SiSn (space group Cm)
functional: PBEsol
volume of the conventional unit cell: 641.7 Å³
number of atoms in the cell: 24
volume per atom: 26.74 Å³

intermetallic CrRh4CoAl2 (space group P4/mmm)
functional: SevenNet-l3i5 (machine-learned potential)
conventional cell volume (8 atoms): 107.4 Å³
volume per atom: 13.43 Å³

RbGeSbO5 (space group Pna21)
functional: r2SCAN
unit cell volume (Z = 8): 977.3 Å³

PdAlCrO6 (palladium aluminum chromium oxide) (space group P4_2nm)
functional: r2SCAN
cell volume: 171.9 Å³
number of formula units Z: 2

intermetallic MoCu (space group Pmma)
functional: PBEsol
unit cell volume (4 atoms): 53.48 Å³

Cu4SnPbTe6 (copper tin lead telluride) (space group Cm)
functional: PET-OMat-S (machine-learned potential)
unit cell volume (24 atoms): 717.3 Å³

intermetallic Ti2Ga (space group P6_3/mmc)
functional: r2SCAN
volume of the conventional unit cell: 95.75 Å³
number of formula units Z: 2

ScInGaN3 (scandium indium gallium nitride) (space group C2/m)
functional: LDA
cell volume (Z = 4): 260.4 Å³

Mn2FeRuO6 (space group R-3)
functional: r2SCAN+U
cell volume V (hexagonal axes, Z = 6): 643.8 Å³
volume per atom: 10.73 Å³

C2 N2 Na2 O1 S1 (space group Pm)
functional: r2SCAN+D3(BJ)
unit cell volume: 131.9 Å³
number of atoms in the cell: 8

Mg3HgS4 (magnesium mercury sulfide) (space group P-43m)
functional: r2SCAN+D4
conventional cell volume: 185.1 Å³
number of formula units Z: 1

Fe5Si (iron silicide) (space group P4/mmm)
functional: MS1
cell volume V (6 atoms): 67.79 Å³
volume per atom: 11.30 Å³